Q: What does BEEF-vdW give for PtYLu₂ [Pnma, #62]?
A: The net moment is 0.00 μB per formula unit.

Q: What does DFT-LDA give for PbSc₂CuO₆ [P6̄m2, #187]?
A: The net moment is 0.13 μB per formula unit.

Task: estimate the GGA-PBE result for Pt₂KGe₂ [I4/mmm, #139].
Answer: net moment 0.00 μB per formula unit

Q: What does r2SCAN+rVV10 give for RbClF₂ [I4/mcm, #140]?
A: The net moment is 0.00 μB per formula unit.

Task: estimate the r2SCAN meta-GGA result for Al₂Sc₃B₂ [Cmmm, #65].
Answer: net moment 0.00 μB per formula unit

Q: What does r2SCAN+rVV10 give for Y2SnTe [P4/mmm]?
A: The net moment is 0.00 μB per formula unit.

Q: What does r2SCAN meta-GGA give for Nb₃Si [Pnma, #62]?
A: The net moment is 0.00 μB per formula unit.

Task: estimate the GGA-PBE result for MoSnO₄ [Cmmm, #65].
Answer: net moment 1.95 μB per formula unit